r²SCAN+rVV10 predicts that ordered Sr₀.₅Ca₀.₅Te (P4/mmm) (absolute temperature 600 K) has an a-axis lattice thermal conductivity of 3.5 W/(m·K), a LTC along the b-axis of 3.5 W/(m·K) and a LTC along the c-axis of 3.4 W/(m·K). r²SCAN predicts that Ba₃As₂O₈ (R-3m) (absolute temperature 300 K) has an a-axis lattice thermal conductivity of 1.3 W/(m·K), a LTC along the b-axis of 1.3 W/(m·K) and a LTC along the c-axis of 1.6 W/(m·K). r²SCAN+rVV10 predicts that TbTlSe₂ (R-3m) (absolute temperature 300 K) has a κ_ph of 1.6 W/(m·K), a phonon thermal conductivity of the isotopically pure crystal of 1.6 W/(m·K), a phonon thermal conductivity for a grain size of 100 nm of 1.2 W/(m·K), a lattice thermal diffusivity α_L of 1.1 mm²/s, a constant-volume volumetric heat capacity ρc_v of 1.41 MJ/(m³ K) and a heat-capacity-weighted anharmonic linewidth-to-frequency ratio in percent of 2.5. r²SCAN gives MgBa₃Sb₂O₉ (P6₃/mmc) (absolute temperature 600 K) an a-axis lattice thermal conductivity of 1.7 W/(m·K), a LTC along the b-axis of 1.7 W/(m·K) and a LTC along the c-axis of 1.9 W/(m·K). r²SCAN predicts that Ti₂Zn₃O₇ (Cmc2₁) (absolute temperature 300 K) has a κ_ph of 2.9 W/(m·K), a phonon thermal conductivity of the isotopically pure crystal of 2.9 W/(m·K), a phonon thermal conductivity for a grain size of 100 nm of 2.4 W/(m·K), a lattice thermal diffusivity α_L of 0.91 mm²/s, a constant-volume volumetric heat capacity ρc_v of 3.19 MJ/(m³ K) and a heat-capacity-weighted anharmonic linewidth-to-frequency ratio in percent of 4.8. r²SCAN predicts that PtCuPS₂ (Cmc2₁) (absolute temperature 600 K) has an a-axis lattice thermal conductivity of 9.9 W/(m·K), a LTC along the b-axis of 3.2 W/(m·K) and a LTC along the c-axis of 7.2 W/(m·K). r²SCAN predicts that ZnMoO4 (P2/c) (at 300 K) has a κ_ph of 3.6 W/(m·K), a phonon thermal conductivity of the isotopically pure crystal of 3.6 W/(m·K), a phonon thermal conductivity for a grain size of 100 nm of 3.1 W/(m·K), a lattice thermal diffusivity α_L of 1.3 mm²/s, a constant-volume volumetric heat capacity ρc_v of 2.85 MJ/(m³ K) and a heat-capacity-weighted anharmonic linewidth-to-frequency ratio in percent of 3.1. r²SCAN+U predicts that SnFeF₆ (P-1) (absolute temperature 300 K) has a κ_ph of 4.0 W/(m·K), a phonon thermal conductivity of the isotopically pure crystal of 4.0 W/(m·K), a phonon thermal conductivity for a grain size of 100 nm of 3.4 W/(m·K), a lattice thermal diffusivity α_L of 1.6 mm²/s, a constant-volume volumetric heat capacity ρc_v of 2.54 MJ/(m³ K) and a heat-capacity-weighted anharmonic linewidth-to-frequency ratio in percent of 3.9.